{"compound": "Co₄SrO₈", "space_group": "C2/m", "system": "at 300 K", "method": "r2SCAN+U", "median group velocity v_g of the heat carriers in the direction of maximum thermal conductivity [km/s]": 3.6, "median lifetime of phonons carrying heat along the best-conducting direction [ps]": 6.1}
{"compound": "InGeSe₃", "space_group": "P3̄1m", "system": "at 600 K", "method": "r2SCAN+rVV10", "median velocity of phonons carrying heat along the worst-conducting direction [km/s]": 1.4, "κ-weighted median phonon lifetime for transport along the least conductive direction [ps]": 28}
{"compound": "HfCu₂Te₃", "space_group": "C2/m", "system": "at 300 K", "method": "r2SCAN", "median velocity of phonons carrying heat along the worst-conducting direction [km/s]": 1.2, "κ-weighted median phonon lifetime for transport along the least conductive direction [ps]": 34}
{"compound": "BaGe4O9", "space_group": "P321", "system": "at 300 K", "method": "r2SCAN", "median velocity of phonons carrying heat along the worst-conducting direction [km/s]": 1.8, "κ-weighted median phonon lifetime for transport along the least conductive direction [ps]": 15}
{"compound": "BiInTe", "space_group": "Pnma", "system": "at 600 K", "method": "r2SCAN+rVV10", "median group velocity v_g of the heat carriers in the direction of maximum thermal conductivity [km/s]": 0.97, "median lifetime of phonons carrying heat along the best-conducting direction [ps]": 17}
{"compound": "molybdic anhydride-II", "space_group": "P2₁/m", "system": "at 600 K", "method": "r2SCAN+rVV10", "median velocity of phonons carrying heat along the worst-conducting direction [km/s]": 2.0, "κ-weighted median phonon lifetime for transport along the least conductive direction [ps]": 4.6}
{"compound": "MgB₂C₂", "space_group": "Cmce", "system": "at 600 K", "method": "r2SCAN", "median velocity of phonons carrying heat along the worst-conducting direction [km/s]": 4.6, "κ-weighted median phonon lifetime for transport along the least conductive direction [ps]": 3.4}
{"compound": "rubidium metavanadate (RbVO₃)", "space_group": "Pbcm", "system": "at 300 K", "method": "r2SCAN", "median velocity of the phonons responsible for heat conduction [km/s]": 2.3}
{"compound": "zirconium disulphide (ZrS₂)", "space_group": "P6₃mc", "system": "at 300 K", "method": "r2SCAN+rVV10", "median velocity of phonons carrying heat along the worst-conducting direction [km/s]": 1.8, "κ-weighted median phonon lifetime for transport along the least conductive direction [ps]": 28}
{"compound": "MnBO₃", "space_group": "C2/c", "system": "at 600 K", "method": "r2SCAN+U", "median velocity of phonons carrying heat along the worst-conducting direction [km/s]": 2.4, "κ-weighted median phonon lifetime for transport along the least conductive direction [ps]": 2.3}
{"compound": "SnMn₅O₁₂", "space_group": "C2/m", "system": "at 600 K", "method": "r2SCAN+U+rVV10", "median group velocity v_g of the heat carriers in the direction of maximum thermal conductivity [km/s]": 4.2, "median lifetime of phonons carrying heat along the best-conducting direction [ps]": 3.5}
{"compound": "SrTb2O4", "space_group": "Pnma", "system": "at 300 K", "method": "r2SCAN", "median velocity of phonons carrying heat along the worst-conducting direction [km/s]": 2.1, "κ-weighted median phonon lifetime for transport along the least conductive direction [ps]": 13}
{"compound": "lanthanum iron oxyarsenide (LaFeAsO)", "space_group": "P4/nmm", "system": "at 600 K", "method": "r2SCAN", "median group velocity v_g of the heat carriers in the direction of maximum thermal conductivity [km/s]": 2.0, "median lifetime of phonons carrying heat along the best-conducting direction [ps]": 6.5}
{"compound": "LaAu₂S₄O₁₆", "space_group": "C2/m", "system": "at 600 K", "method": "r2SCAN", "median velocity of phonons carrying heat along the worst-conducting direction [km/s]": 1.3, "κ-weighted median phonon lifetime for transport along the least conductive direction [ps]": 4.2}
{"compound": "scandium sesquiselenide (Sc₂Se₃)", "space_group": "Immm", "system": "at 300 K", "method": "r2SCAN", "median group velocity v_g of the heat carriers in the direction of maximum thermal conductivity [km/s]": 2.1, "median lifetime of phonons carrying heat along the best-conducting direction [ps]": 14}
{"compound": "CuMnLa₂As₂O₂", "space_group": "P4̄m2", "system": "at 600 K", "method": "r2SCAN", "median group velocity v_g of the heat carriers in the direction of maximum thermal conductivity [km/s]": 1.8, "median lifetime of phonons carrying heat along the best-conducting direction [ps]": 4.3}
{"compound": "CuCaN", "space_group": "P4₂/mmc", "system": "at 300 K", "method": "r2SCAN", "median group velocity v_g of the heat carriers in the direction of maximum thermal conductivity [km/s]": 2.6, "median lifetime of phonons carrying heat along the best-conducting direction [ps]": 4.9}
{"compound": "K2PbO3", "space_group": "Cmc21", "system": "at 300 K", "method": "r2SCAN", "median velocity of phonons carrying heat along the worst-conducting direction [km/s]": 1.3, "κ-weighted median phonon lifetime for transport along the least conductive direction [ps]": 6.3}
{"compound": "Cr₃RbS₃", "space_group": "P6₃/m", "system": "at 600 K", "method": "r2SCAN", "median group velocity v_g of the heat carriers in the direction of maximum thermal conductivity [km/s]": 2.1, "median lifetime of phonons carrying heat along the best-conducting direction [ps]": 1.6}
{"compound": "Ba2TaMoN5", "space_group": "Cmc21", "system": "at 600 K", "method": "r2SCAN", "median group velocity v_g of the heat carriers in the direction of maximum thermal conductivity [km/s]": 1.7, "median lifetime of phonons carrying heat along the best-conducting direction [ps]": 1.8}